Computed values

| Compound | Space group | Method | Result |
|---|---|---|---|
| AgGdRbTe3 | Cmcm, no. 63 | r2SCAN+rVV10 | energy above hull (E_hull) 63 meV/atom; cohesive energy 3.69 eV/atom; D(EF) 0.62 per eV per atom; band value of the electronic specific heat coefficient 8.82 mJ/(mol K²); D_calc 6.00 g/cm³; SOC-corrected formation energy -1.063 eV/atom |
| Ca8RhIn2 | C2/m | r2SCAN | energy above hull (E_hull) 42 meV/atom; cohesive energy 2.79 eV/atom; D(EF) 0.82 per eV per atom; band value of the electronic specific heat coefficient 21.3 mJ/(mol K²); D_calc 3.15 g/cm³ |
| La2IrPt3Sn4 | P-4m2 | r2SCAN | energy above hull (E_hull) 29 meV/atom; cohesive energy 5.39 eV/atom; D(EF) 0.58 per eV per atom; band value of the electronic specific heat coefficient 13.6 mJ/(mol K²); D_calc 11.29 g/cm³; SOC-corrected formation energy -0.869 eV/atom |
| Cu4Mg3Y2 | C2/m, no. 12 | r2SCAN | energy above hull (E_hull) 57 meV/atom; cohesive energy 3.36 eV/atom; D(EF) 0.49 per eV per atom; band value of the electronic specific heat coefficient 10.35 mJ/(mol K²); D_calc 4.87 g/cm³ |
| Zn8Nb3Zr | P3m1, no. 156 | r2SCAN | energy above hull (E_hull) 24 meV/atom; cohesive energy 3.31 eV/atom; D(EF) 0.47 per eV per atom; band value of the electronic specific heat coefficient 13.4 mJ/(mol K²); D_calc 8.13 g/cm³ |
| BiIn2Ba8 | C2/m, no. 12 | r2SCAN | energy above hull (E_hull) 36 meV/atom; cohesive energy 2.62 eV/atom; D(EF) 0.47 per eV per atom; band value of the electronic specific heat coefficient 12.2 mJ/(mol K²); D_calc 4.80 g/cm³; SOC-corrected formation energy -0.495 eV/atom |
| Al3CuIrNiZr3 | P-6, no. 174 | r2SCAN | energy above hull (E_hull) 3 meV/atom; cohesive energy 5.58 eV/atom; D(EF) 0.30 per eV per atom; band value of the electronic specific heat coefficient 6.30 mJ/(mol K²); D_calc 7.44 g/cm³; SOC-corrected formation energy -0.744 eV/atom |
| IrRhSr2O6 | C2/m, no. 12 | r2SCAN | energy above hull (E_hull) 0.0 meV/atom; cohesive energy 5.18 eV/atom; D(EF) 0.21 per eV per atom; band value of the electronic specific heat coefficient 4.9 mJ/(mol K²); D_calc 7.70 g/cm³; SOC-corrected formation energy -1.869 eV/atom |
| GaNiSr | C2/m, no. 12 | r2SCAN | energy above hull (E_hull) 96 meV/atom; cohesive energy 3.40 eV/atom; D(EF) 0.62 per eV per atom; band value of the electronic specific heat coefficient 4.35 mJ/(mol K²); D_calc 5.53 g/cm³ |
| BiPtTi6 | Pm-3, no. 200 | r2SCAN | energy above hull (E_hull) 22 meV/atom; cohesive energy 4.93 eV/atom; D(EF) 0.69 per eV per atom; band value of the electronic specific heat coefficient 12.96 mJ/(mol K²); D_calc 8.41 g/cm³; SOC-corrected formation energy -0.408 eV/atom |
| NiZrSi | Pnma, no. 62 | r2SCAN | energy above hull (E_hull) 0.0 meV/atom; cohesive energy 5.94 eV/atom; D(EF) 0.16 per eV per atom; band value of the electronic specific heat coefficient 1.11 mJ/(mol K²); D_calc 6.63 g/cm³ |
| ZnAg2Pd3 | Cmmm, no. 65 | r2SCAN | energy above hull (E_hull) 19 meV/atom; cohesive energy 3.51 eV/atom; D(EF) 0.21 per eV per atom; band value of the electronic specific heat coefficient 2.88 mJ/(mol K²); D_calc 10.8 g/cm³ |